First-principles data

half-Heusler NbRuSb was studied in r2SCAN, where its minimum Nb–Ru interatomic distance equals 2.67 angstrom and its minimum Ru–Sb interatomic distance equals 2.67 angstrom. rhombohedral CaYbAsCl [R3m, rhombohedral] was studied in r²SCAN+rVV10, where its minimum Yb–As interatomic distance equals 2.83 angstrom, its minimum Ca–As interatomic distance equals 2.86 angstrom and its minimum Yb–Cl interatomic distance equals 3.00 angstrom. Within r²SCAN+U+rVV10, triclinic KAg2MnCl8 [P-1, triclinic] is found to have a minimum Mn–Cl interatomic distance of 2.29 angstrom, a minimum Ag–Cl interatomic distance of 2.44 angstrom and a minimum K–Cl interatomic distance of 3.16 angstrom. orthorhombic BaSrMgAsP [Cmc21, orthorhombic] was studied in r²SCAN+rVV10, where its minimum Mg–P interatomic distance equals 2.60 angstrom, its minimum Mg–As interatomic distance equals 2.79 angstrom, its minimum Sr–P interatomic distance equals 3.01 angstrom and its minimum Ba–P interatomic distance equals 3.14 angstrom. Within r²SCAN+U, V2O3F3 [P1] is found to have a minimum V–O interatomic distance of 1.61 angstrom and a minimum V–F interatomic distance of 1.85 angstrom. monoclinic Ca10VO4(PO4)5F2 [Pm, monoclinic] was studied in r2SCAN, where its minimum P–O interatomic distance equals 1.53 angstrom, its minimum V–O interatomic distance equals 1.69 angstrom, its minimum Ca–F interatomic distance equals 2.29 angstrom and its minimum Ca–O interatomic distance equals 2.29 angstrom. Within r2SCAN, cubic dicobalt arsenide [Fm-3m, cubic] is found to have a minimum Co–As interatomic distance of 2.31 angstrom. rhombohedral TiVO3 [R3c, rhombohedral] was studied in r²SCAN+U, where its minimum Ti–O interatomic distance equals 1.90 angstrom and its minimum V–O interatomic distance equals 2.07 angstrom. LiVOF4 [P21/c] was studied in r2SCAN, where its minimum V–O interatomic distance equals 1.57 angstrom, its minimum V–F interatomic distance equals 1.78 angstrom and its minimum Li–F interatomic distance equals 1.96 angstrom. Within r²SCAN+rVV10, Rb2HI [R-3m] is found to have a minimum Rb–H interatomic distance of 3.13 angstrom and a minimum Rb–I interatomic distance of 3.58 angstrom. Within r2SCAN, Tl3Pu2TiS6 [C2/m] is found to have a minimum Ti–S interatomic distance of 2.55 angstrom, a minimum Pu–S interatomic distance of 2.77 angstrom and a minimum Tl–S interatomic distance of 3.17 angstrom. Within r2SCAN, tetragonal ScTi3As2 [I4mm, tetragonal] is found to have a smallest titanium–titanium separation d_min of 2.65 angstrom, a minimum Sc–As interatomic distance of 2.67 angstrom and a minimum Ti–As interatomic distance of 2.68 angstrom. Within r2SCAN, tetragonal MgNi2Ga2 [P4/mbm, tetragonal] is found to have a minimum Ni–Ga interatomic distance of 2.43 angstrom and a minimum Mg–Ga interatomic distance of 2.72 angstrom. cubic V6IrAl [Pm-3, cubic] was studied in r2SCAN, where its smallest vanadium–vanadium separation d_min equals 2.36 angstrom, its minimum V–Ir interatomic distance equals 2.66 angstrom and its minimum V–Al interatomic distance equals 2.67 angstrom. Within r2SCAN, orthorhombic CuAsSe2 [Pna21, orthorhombic] is found to have a minimum As–Se interatomic distance of 2.36 angstrom and a minimum Cu–Se interatomic distance of 2.37 angstrom. cubic Ni8RhTe8 [Fm-3m, cubic] was studied in r2SCAN, where its minimum Ni–Te interatomic distance equals 2.47 angstrom and its minimum Rh–Te interatomic distance equals 2.68 angstrom. Within r2SCAN, CaIr2In7 [I4/mmm] is found to have a minimum Ir–In interatomic distance of 2.71 angstrom and a minimum Ca–In interatomic distance of 3.25 angstrom. rhombohedral Ti4Co8Ga3Ge [R-3m, rhombohedral] was studied in r2SCAN, where its minimum Co–Ge interatomic distance equals 2.50 angstrom, its minimum Ti–Co interatomic distance equals 2.50 angstrom and its minimum Co–Ga interatomic distance equals 2.51 angstrom. Within r²SCAN+rVV10, CaBi2O4 [C2/m] is found to have a minimum Bi–O interatomic distance of 2.14 angstrom and a minimum Ca–O interatomic distance of 2.31 angstrom. Within r2SCAN, La2Mn2Cu15 [R-3m] is found to have a smallest manganese–manganese separation d_min of 2.45 angstrom, a smallest copper–copper separation d_min of 2.47 angstrom and a minimum La–Cu interatomic distance of 3.08 angstrom. NaSr4Sb3O12 [P21/c] was studied in r2SCAN, where its minimum Sb–O interatomic distance equals 1.89 angstrom, its minimum Na–O interatomic distance equals 2.23 angstrom and its minimum Sr–O interatomic distance equals 2.52 angstrom. monoclinic cobalt dititanate [C2/c, monoclinic] was studied in r²SCAN+U, where its minimum Ti–O interatomic distance equals 1.82 angstrom and its minimum Co–O interatomic distance equals 2.08 angstrom. monoclinic Si2O3(OH)2 [C2, monoclinic] was studied in r²SCAN+rVV10, where its minimum H–O interatomic distance equals 0.99 angstrom and its minimum Si–O interatomic distance equals 1.61 angstrom. tetragonal Pd9AuIn2 [P4/mmm, tetragonal] was studied in r2SCAN, where its minimum Pd–In interatomic distance equals 2.80 angstrom, its smallest palladium–palladium separation d_min equals 2.80 angstrom and its minimum Pd–Au interatomic distance equals 2.81 angstrom.